Formula & Space group & Functional & Result \\
\hline
La$_{5}$AgSi$_{3}$ & P$\bar{6}$2m & DFT (r2SCAN) & mean Bader basin volume (La) 24.7 Å³; mean Bader basin volume (Ag) 25.8 Å³; mean Bader basin volume (Si) 34.1 Å³ \\
Ba$_{2}$NiTaO$_{6}$ & Fm$\bar{3}$m & DFT (r2SCAN) & mean field temperature 500 K; Curie Weiss temperature 497 K \\
Sr$_{2}$PdPtIn$_{4}$ & Amm2 & DFT (r2SCAN) & unscreened plasma energy of free electrons 4.24 eV; least unscreened plasma energy over polarisations 3.56 eV; lowest plasmon 11.06 eV; plasmonic quality −ε1/ε2 at 633 nm 0.10; sunlight absorbed by an opaque piece 40 %; daylight through a 10 nm film 28 % \\
LaRh2O5 & Pnma & DFT (r2SCAN) & states at the Fermi level 0.27 per eV per atom \\